First-principles data

KTlTcBr6 (P-31c)
functional: r²SCAN+rVV10
electron mass (in the ab plane): 6.1 m_e
electron mass (along c): 17 m_e

KSO3Cl (potassium chlorosulfate) (P-3m1, no. 164)
functional: r2SCAN meta-GGA
nearest neighbours (S–O): 1.45 Å
nearest neighbours (S–Cl): 2.12 Å
nearest neighbours (K–O): 2.72 Å

Sr2RhSbO6 (P21/c)
functional: r2SCAN meta-GGA
field gradient Vzz (Sb): -0.65 ×10²¹ V/m²
field gradient's asymmetry (Sb): 0.96
quadrupole coupling size (Sb): 8.54 MHz
highest NQR line (Sb): 2.27 MHz

Sr3W2O9 (C2/c, no. 15), p-type carriers
functional: r²SCAN+SOC
highest power factor over relaxation time (300 K): 12 ×10¹⁰ W/(m K² s)
highest power factor over relaxation time (600 K): 19 ×10¹⁰ W/(m K² s)
highest power factor over relaxation time (900 K): 21 ×10¹⁰ W/(m K² s)

FrLiHgTeSe (C222_1, no. 20)
functional: PET-MAD-S 1.6+D3(BJ) (machine-learned potential)
volume: 32.0 Å³/atom

MgZrCu4 (F-43m)
functional: PET-OMat-S (machine-learned potential)
formation energy: -0.15 eV/atom

ZrNAt (Pmmn)
functional: r²SCAN+rVV10
energy above hull: 0.0 meV/atom
density: 6.91 g/cm³
formation energy with spin-orbit coupling: -1.469 eV/atom

Sr2W3O8 (C2/m, no. 12), -2.4% (010) biaxial strain
functional: r2SCAN meta-GGA
lattice constant a: 12.03 Å
lattice constant b: 5.975 Å
lattice constant c: 4.837 Å
density: 8.418 g/cm³
mean distance to the nearest neighbour: 2.071 Å
shortest distance from W to its first shell of neighbours: 2.003 Å